Computed values

| compound | space group | system | theory | remark | result |
|---|---|---|---|---|---|
| Sn2InBi3Se8 | No. 12 | substitutional promethium on the tin site (Pm_Sn), in the growth regime where the defect forms most readily | r²SCAN+rVV10 with HSE06 band edges | - | defect formation enthalpy with the Fermi energy at midgap 0.25 eV |
| Pd2RhZr | No. 123 | - | r²SCAN | - | zirconium 4d occupation number per atom 2.8; occupied Zr 4d band center relative to the Fermi level -2.89 eV; rhodium 4d occupation number per atom 8.4; occupied Rh 4d band center relative to the Fermi level -2.18 eV; palladium 4d occupation number per atom 9.2; occupied Pd 4d band center relative to the Fermi level -3.13 eV |
| CrTeCl | No. 156 | - | HSE06 | - | calculated VBM–CBM gap 0.82 eV |
| BiCa2SrP | No. 123 | - | r²SCAN+rVV10 | - | average electron effective mass 0.09 m₀ |
| Tl3Sc3HfS8 | R-3m | - | r²SCAN | - | electron eff. mass (ab plane) 0.51 m₀; effective electron mass in the c direction 6.1 m₀ |
| AlSiCN | No. 156 | - | GGA-PBEsol | - | formation enthalpy -0.84 eV atom⁻¹ |
| Ir2SrB2 | No. 70 | - | vdW-DF3-opt2 | - | electronic DOS in a window of about ±0.2 eV centered on the Fermi energy 0.177 states/eV per atom |
| Ba2SbBr | No. 166 | - | GGA-PBEsol | doubtful | εs 16.3 |